DFT results

At the r²SCAN level, Na3Sb5O13 (R3m) shows a unit-cell volume (hexagonal axes) of 822.8 Å³ and a number of atoms in the cell of 63.
According to GGA-PBEsol, MgHg2S3 (Immm) has a unit-cell volume of 234.7 Å³ and a number of formula units Z of 2.
At the r²SCAN level, NaVS2 (R3m) shows a unit-cell volume (hexagonal axes, Z = 3) of 218.0 Å³.
At the r²SCAN level, rhombohedral Ni<sub>4</sub>Mn<sub>3</sub>Fe<sub>2</sub>Si<sub>3</sub>O<sub>16</sub> (R3m) shows a unit-cell volume (hexagonal axes) of 833.3 Å³, a number of atoms in the cell of 84 and a volume per atom of 9.920 Å³.